Formula, Space group, Functional, Result
TiZn2Ge, P4/mmm, hybrid DFT (HSE06), B0 114 GPa
tetragonal Na4NpO5, No. 87, TPSSh, computed gap between the highest occupied and lowest unoccupied levels 2.968 eV; maximum spin magnetic moment on a single atom 1.209 μB